Computed values

## loellingite FeAs2, pressure: 2 GPa
r²SCAN results
longest center-to-vertex distance in the Fe coordination polyhedron: 2.353 Å
relative volume change: -1.286 %

## yttrium manganese iron silicide (YMnFeSi2) (F222, no. 22), pressure: 12 GPa
GGA-PBEsol results
longest center-to-vertex distance in the Fe coordination polyhedron: 2.251 Å
relative volume change: -6.633 %